| compound | space group | theory | cell volume V [Å³] | number of atoms in the cell |
|---|---|---|---|---|
| GaSe (gallium(II) selenide) | Fm-3m | GGA-PBE | 168.7 | 8 |
| NbTi3Si8 | Amm2 | r²SCAN | 344.6 | 24 |